r2SCAN predicts that CuTaO$_{3}$ (space group C2/m) has an rms vibrational amplitude of copper along a single axis at T = 298 K of 0.114 angstrom, an rms vibrational amplitude of tantalum along a single axis at T = 298 K of 0.082 angstrom and an rms vibrational amplitude of oxygen along a single axis at T = 298 K of 0.105 angstrom.
r²SCAN+rVV10 predicts that a-Ge$_{27}$As$_{38}$Se$_{35}$ (at.%) (remark: a learned potential made the glass) has a mean Born effective charge (BEC) on arsenic atoms of 0.02 e, a mean Born effective charge (BEC) on germanium atoms of 1.99 e and a mean Born effective charge (BEC) on selenium atoms of -1.56 e.
r2SCAN gives a (101) slab of CaZn$_{2}$In (space group Pmma) (terminated by half a layer of Zn, with In beneath and, on the other side, terminated by half a layer of Zn, with Ca beneath) a mean specific surface energy of 0.96 J/m² and a half the trace of the mean surface stress tensor (tensile positive) of 0.8 N/m.
r²SCAN+rVV10 predicts that FrFe2Se3 (space group Cmcm) has a net magnetization of 0.00 μB per atom.
r²SCAN+rVV10 gives Au$_{2}$SnTe$_{3}$ (space group Imm2) an interband contribution to ε$_{2}$ at 0.5 eV of 18, an interband contribution to ε$_{2}$ at 0.75 eV of 15, an interband contribution to ε$_{2}$ at 1 eV of 15, an interband contribution to ε$_{2}$ at 1.25 eV of 13, an interband contribution to ε$_{2}$ at 1.5 eV of 9.9 and an interband contribution to ε$_{2}$ at 2 eV of 8.3.
r2SCAN gives Pd$_{6}$In$_{5}$Ga (space group Cmmm) an ε$_{1}$ at 633 nm of -4.1 and an imaginary part of the dielectric constant at a wavelength of 633 nm of 7.2.
PBEsol predicts that Ta$_{2}$Ru (space group I4/mcm) has a formation energy from the elements of -0.09 eV/atom.
r2SCAN predicts that Ti2VRh (space group P4/mmm) has an absolute value of eQV_zz/h at the vanadium nucleus of 5.31 MHz, a frequency of the uppermost V NQR line of 1.14 MHz, a main component V$_{zz}$ of the EFG tensor at Rh of -5.70 ×10²¹ V/m² and a quadrupole asymmetry parameter for rhodium of 0.00.
r²SCAN+rVV10 predicts that C$_{12}$H$_{10}$Br$_{2}$N$_{2}$Zn (space group P$\bar{1}$) has an energy above the ground-state hull of 197 meV per atom, a cohesive energy (E$_{coh}$) of 4.94 eV/atom and a calculated density of 2.15 g/cm³.
r²SCAN + spin-orbit coupling gives hole carriers in hexagonal dilithium peroxide a (S²σ/τ)_max at T = 300 K of 26 ×10¹⁰ W/(m K² s), a (S²σ/τ)_max at T = 600 K of 52 ×10¹⁰ W/(m K² s) and a (S²σ/τ)_max at T = 900 K of 70 ×10¹⁰ W/(m K² s).
r²SCAN + spin-orbit coupling gives Tl$_{3}$VSe$_{4}$ (space group I$\bar{4}$3m) a Seebeck coefficient S of the undoped material at 900 K of 308 μV/K.
r²SCAN with independent particles and PBE0's gap, where absorption reaches 1 per μm predicts that ZrSnO$_{4}$ (space group Cmmm) (gap: own, wavelength: 589, thickness: 500) (remark: 0.71 eV above the gap) has an absorption onset (α = 1 μm⁻¹) of 5.42 eV.
r²SCAN+rVV10 predicts that Yb$_{2}$(C$_{3}$H$_{2}$O$_{6}$)$_{3}$·6H$_{2}$O (space group R32) has an elastic stiffness C11 of 75.3 GPa, an elastic stiffness C12 of 36.5 GPa, an elastic stiffness C13 of 32.3 GPa, an elastic stiffness C33 of 48.4 GPa, an elastic stiffness C44 of 31.0 GPa and an elastic stiffness C14 of -11.9 GPa.
r²SCAN+U+rVV10 predicts that MnMoTeO$_{6}$ (space group P2$_{1}$2$_{1}$2) has an average on-site harmonic force constant for manganese of 132 N/m, an average on-site harmonic force constant for molybdenum of 888 N/m, an average on-site harmonic force constant for tellurium of 399 N/m and an average on-site harmonic force constant for oxygen of 233 N/m.
rVV10 gives TiMo$_{3}$S$_{4}$Te$_{4}$ (space group P3m1) (-0.5% [11$\bar{2}$0] uniaxial strain) a near-Fermi-level density of states (DOS, window half-width ≈ 0.4 eV) of 0.399 states/eV per atom, a strain energy of 0.127 meV per atom and a stress along the uniaxial loading direction (positive for tension) of -0.440 GPa.
r²SCAN+rVV10 gives cadmium selenogallate (space group I4/m) a net magnetization of 0.00 μB per atom.
r²SCAN+rVV10 predicts that C$_{8}$H$_{18}$Si$_{2}$ (space group P2$_{1}$/c) has a distance between the nearest carbon and hydrogen atoms of 1.09 angstrom, a first-neighbor distance r(C–C) of 1.22 angstrom and a distance between the nearest silicon and carbon atoms of 1.84 angstrom.
r2SCAN predicts that CaMg2P2O8 (space group P-3) (remark: doubtful) has a hole eff. mass (directional harmonic avg.) of 4.124 mₑ.
r²SCAN+U predicts that AgCrP$_{2}$O$_{7}$ (space group P2$_{1}$/c) has an energy above the ground-state hull of 0.0 meV per atom and a calculated density of 4.32 g/cm³.
r²SCAN+U shifted to the HSE06 gap predicts that KBa$_{2}$Ni$_{2}$F$_{9}$ (space group R3m) has an energy at which direct absorption first reaches 1 per micrometre of 6.44 eV, a calculated optical absorption onset relative to E$_{g}$ of 0.07 eV, an energy at which direct absorption first reaches 10 per micrometre of 6.77 eV, a coefficient of direct absorption for 589 nm light of 0.00 per μm and a limiting efficiency of a 0.5-micrometre-thick solar cell based on the direct absorption spectrum of 0.0 %.
r²SCAN + spin-orbit coupling gives Cd$_{2}$OS (space group Cm) (remark: The undoped crystal's own electrons and holes change the coefficient by 10 μV/K or more up to 10¹⁸ per cm³ at 600 K and up to 10¹⁹ at 900 K, and the second set's often at heavier doping and lower temperature too. Those values, of which some even have their sign reversed, hang on the gap, and on giving electrons and holes the same relaxation time. r2SCAN usually makes a gap too narrow. HSE06 gives these bands a gap of 1.19 eV) a S (undoped, τ ∝ 1/DOS, 300 K) of -884 μV/K, a S (undoped, τ ∝ 1/DOS, 600 K) of -417 μV/K and a S (undoped, τ ∝ 1/DOS, 900 K) of -266 μV/K.
r²SCAN with HSE06 band edges predicts that the point defect $\mathrm{O_{i}}$ in calcium indium oxide (space group Fd$\bar{3}$m) has a ZPL (e⁻ capture at q = +1) of 2.67 eV.
r2SCAN predicts that AcMnN$_{2}$ (space group I$\bar{4}$2d) (remark: the crystal is unstable) has a decomposition energy per N$_{2}$ released of 1.27 eV per molecule.
HSE06 predicts that CaMg$_{2}$OsH$_{8}$ (space group P$\bar{3}$m1) has a calculated E$_{gap}$ of 4.07 eV.
r2SCAN predicts that LaNi$_{4}$ZnGa$_{2}$ (space group R$\bar{3}$m) has an average Bader charge of La of 1.38 e, an average Bader charge of Ni of -0.47 e, an average Bader charge of Zn of 0.25 e and an average Bader charge of Ga of 0.13 e.
r²SCAN+rVV10 gives CsZnScTe$_{3}$ (space group Cmcm) an average Bader charge of Cs of 0.78 e, an average Bader charge of Zn of 0.53 e, an average Bader charge of Sc of 1.72 e and an average Bader charge of Te of -1.01 e.
r²SCAN shifted to the HSE06 gap gives Li$_{2}$ErSbS$_{4}$ (space group P2/m) (remark: 4f levels left out) a calculated optical absorption onset relative to E$_{g}$ of 0.46 eV, an energy at which direct absorption first reaches 10 per micrometre of 3.13 eV, a coefficient of direct absorption for 589 nm light of 0.00 per μm and a limiting efficiency of a 0.5-micrometre-thick solar cell based on the direct absorption spectrum of 9.7 %.
LDA predicts that CsInSe$_{2}$ (space group C2/c) has a V/N of 34.4 A^3/atom.
HSE06 predicts that lanthanum oxytelluride (space group I4/mmm) has a calculated direct band gap of 3.06 eV.
r²SCAN+rVV10 gives SrLaSe$_{2}$ (space group P4/mmm) an electron occupation of the 5d subshell per lanthanum atom of 2.2, an electron occupation of the 4f subshell per lanthanum atom of 0.2, a normalized first moment of the occupied La 4f projected density of states about E$_{F}$ of -2.66 eV, an electron occupation of the 4p subshell per selenium atom of 4.9 and a normalized first moment of the occupied Se 4p projected density of states about E$_{F}$ of -4.26 eV.
r2SCAN gives a (11$\bar{2}$) slab of PdPt$_{2}$F$_{9}$ (space group C2) (PtF-terminated, with F beneath, from the bulk band edges) a surface EA of 7.26 eV.
r2SCAN predicts that strontium indium oxide (space group Pnma) (-3% (010) biaxial strain, out-of-plane dimension fixed) has a calculated lowest direct bandgap of 2.928 eV. When unstrained SrIn2O4 (tunnel structure, Pnma) is measured, the band gap is 3.6 eV.